{"compound": "Ag2CdSe2", "space_group": "P-3m1, no. 164", "method": "PBEsol, harmonic", "ratio of upper to lower edge frequency of the lowest phonon band gap (PBEsol, 1 if no gap)": 1, "E_ZPE from PBEsol phonons [meV/atom]": 17.3, "PBEsol vibrational entropy S_vib at 298 K [J/(mol K)]": 242.5, "isochoric heat capacity at T = 298 K from harmonic lattice dynamics (DFT-PBEsol) [J/(mol K)]": 122.5}
{"compound": "CsSrHTe", "space_group": "P-6m2, no. 187", "system": "element: Sr", "method": "PBEsol, harmonic", "ratio of upper to lower edge frequency of the lowest phonon band gap (PBEsol, 1 if no gap)": 1.14, "E_ZPE from PBEsol phonons [meV/atom]": 39.9, "PBEsol vibrational entropy S_vib at 298 K [J/(mol K)]": 165.2, "average Sr vibrational frequency (PBEsol) [cm-1]": 104, "mean force constant of Sr (PBEsol) [N/m]": 68, "Sr RMS thermal displacement per Cartesian direction at 0 K from PBEsol [Å]": 0.0482}
{"compound": "BaOs4Sb12", "space_group": "Im-3, no. 204", "system": "element: Ba", "method": "PBEsol, harmonic", "ratio of upper to lower edge frequency of the lowest phonon band gap (PBEsol, 1 if no gap)": 1, "E_ZPE from PBEsol phonons [meV/atom]": 24.4, "PBEsol vibrational entropy S_vib at 298 K [J/(mol K)]": 656, "isochoric heat capacity at T = 298 K from harmonic lattice dynamics (DFT-PBEsol) [J/(mol K)]": 408, "average Ba vibrational frequency (PBEsol) [cm-1]": 81, "Ba RMS thermal displacement per Cartesian direction at 298 K from PBEsol [Å]": 0.103}
{"compound": "Ba3SiO", "space_group": "R-3c, no. 167", "system": "element: Ba", "method": "PBEsol, harmonic", "ratio of upper to lower edge frequency of the lowest phonon band gap (PBEsol, 1 if no gap)": 1, "E_ZPE from PBEsol phonons [meV/atom]": 23.2, "PBEsol vibrational entropy S_vib at 298 K [J/(mol K)]": 220.0, "average Ba vibrational frequency (PBEsol) [cm-1]": 75, "mean force constant of Ba (PBEsol) [N/m]": 58}
{"compound": "YCuSi", "space_group": "I41md, no. 109", "method": "PBEsol, harmonic", "ratio of upper to lower edge frequency of the lowest phonon band gap (PBEsol, 1 if no gap)": 1.54, "E_ZPE from PBEsol phonons [meV/atom]": 35.3, "PBEsol vibrational entropy S_vib at 298 K [J/(mol K)]": 93.3, "isochoric heat capacity at T = 298 K from harmonic lattice dynamics (DFT-PBEsol) [J/(mol K)]": 69.0}
{"compound": "LiMgNi2H6", "space_group": "Fm-3m, no. 225", "method": "PBEsol, harmonic", "ratio of upper to lower edge frequency of the lowest phonon band gap (PBEsol, 1 if no gap)": 2, "E_ZPE from PBEsol phonons [meV/atom]": 122.2, "PBEsol vibrational entropy S_vib at 298 K [J/(mol K)]": 134, "isochoric heat capacity at T = 298 K from harmonic lattice dynamics (DFT-PBEsol) [J/(mol K)]": 144}
{"compound": "LuCuSn", "space_group": "P63mc", "method": "PBEsol, harmonic", "ratio of upper to lower edge frequency of the lowest phonon band gap (PBEsol, 1 if no gap)": 1.05, "E_ZPE from PBEsol phonons [meV/atom]": 23.7, "PBEsol vibrational entropy S_vib at 298 K [J/(mol K)]": 117.6}
{"compound": "CsLa2CuSe4", "space_group": "Cmcm, no. 63", "system": "element: Cu", "method": "PBEsol, harmonic", "ratio of upper to lower edge frequency of the lowest phonon band gap (PBEsol, 1 if no gap)": 1, "E_ZPE from PBEsol phonons [meV/atom]": 21.1, "PBEsol vibrational entropy S_vib at 298 K [J/(mol K)]": 343.2, "average Cu vibrational frequency (PBEsol) [cm-1]": 110, "mean force constant of Cu (PBEsol) [N/m]": 52, "Cu RMS thermal displacement per Cartesian direction at 0 K from PBEsol [Å]": 0.0532}
{"compound": "RbAuBr3Cl", "space_group": "Pc, no. 7", "method": "PBEsol, harmonic", "ratio of upper to lower edge frequency of the lowest phonon band gap (PBEsol, 1 if no gap)": 1.36, "E_ZPE from PBEsol phonons [meV/atom]": 19.9, "PBEsol vibrational entropy S_vib at 298 K [J/(mol K)]": 299.4}
{"compound": "Sc2CSb", "space_group": "P63/mmc, no. 194", "method": "PBEsol, harmonic", "ratio of upper to lower edge frequency of the lowest phonon band gap (PBEsol, 1 if no gap)": 1.23, "E_ZPE from PBEsol phonons [meV/atom]": 49.7, "PBEsol vibrational entropy S_vib at 298 K [J/(mol K)]": 100.0}
{"compound": "Sc3AlBr3", "space_group": "Pm-3m, no. 221", "system": "element: Sc", "method": "PBEsol, harmonic", "ratio of upper to lower edge frequency of the lowest phonon band gap (PBEsol, 1 if no gap)": 1.35, "E_ZPE from PBEsol phonons [meV/atom]": 30.6, "PBEsol vibrational entropy S_vib at 298 K [J/(mol K)]": 245.7, "average Sc vibrational frequency (PBEsol) [cm-1]": 178, "mean force constant of Sc (PBEsol) [N/m]": 93, "Sc RMS thermal displacement per Cartesian direction at 0 K from PBEsol [Å]": 0.0494}
{"compound": "potassium chlorate(VII) (KClO4)", "space_group": "C2/c, no. 15", "method": "PBEsol, harmonic", "ratio of upper to lower edge frequency of the lowest phonon band gap (PBEsol, 1 if no gap)": 2.68, "E_ZPE from PBEsol phonons [meV/atom]": 79.3, "PBEsol vibrational entropy S_vib at 298 K [J/(mol K)]": 163.2, "isochoric heat capacity at T = 298 K from harmonic lattice dynamics (DFT-PBEsol) [J/(mol K)]": 103.8, "measured": "KClO4 (orthorhombic, Pnma): heat capacity = 110.2 J/(mol K) (298 K); KClO4 (rhomb, Pnma): standard entropy = 151 J/(mol K) (298 K)"}